Simulation summary

Compound & Space group & Case & Functional & Result \\
\hline
Sc7SnO12 & C2 & far pair & r2SCAN & pair interaction energy (negative = attractive) -1.054 eV \\
Lu1 O4 Ta1 & I4$_1$/a & - & r2SCAN & electric field gradient (EFG) V$_{zz}$ at lutetium nuclei -2.68 ×10²¹ V/m²; Lu-site field-gradient asymmetry parameter 0.00; magnitude of C$_Q$(Lu) 226 MHz; highest pure quadrupole resonance frequency of lutetium 48.4 MHz; electric field gradient (EFG) V$_{zz}$ at tantalum nuclei 22.2 ×10²¹ V/m²; Ta-site field-gradient asymmetry parameter 0.00 \\